Calculated properties

CaAl4O7 (space group Pmn21)
functional: r2SCAN
electron effective mass: 0.47 m₀

K2Na3OsO6 (space group C2/m, monoclinic)
functional: r2SCAN
electron effective mass: 5.70 m₀

Ba3YU2O9 (space group Cm, monoclinic)
functional: r2SCAN+U
electron effective mass: 18.00 m₀

RbKZn2As2 (space group P-3m1)
functional: r2SCAN+rVV10
electron effective mass: 0.10 m₀

pyrochlore Lu2Pt2O7, biaxially strained by -2.4% in the (111) plane
functional: mBJ
electron effective mass: 1.30 m₀

In2SiF6 (space group Fm-3m, cubic)
functional: r2SCAN
electron effective mass: 0.54 m₀

Li3CuAl2O6 (space group C2/m, monoclinic)
functional: r2SCAN
electron effective mass: 6.10 m₀

SrCd2H6 (space group C2/m, monoclinic)
functional: GLLB-SC
electron effective mass: 0.73 m₀